First-principles data

1. AgGa3 (Pmm2), spin-orbit: if heavy: r2SCAN meta-GGA ωln 8.0 meV, clean-limit London penetration depth (r2SCAN, with any spin-orbit correction) 33 nm, r2SCAN superconducting coherence length in the clean limit, including any spin-orbit correction 203 nm, r2SCAN Fermi-surface spread of the superconducting gap Δk, including any spin-orbit correction 41 %, electron–phonon coupling constant times mean square phonon energy (r2SCAN, including any spin–orbit correction) 105 meV²
2. Ti3NbN4 (titanium niobium nitride) (No. 194): DFT (PBEsol) ωln 35.5 meV, λL (clean limit) 60 nm, clean-limit coherence length 24 nm, Fermi-surface variation of the superconducting energy gap Δ 44 %, λ⟨ω²⟩ 1408 meV²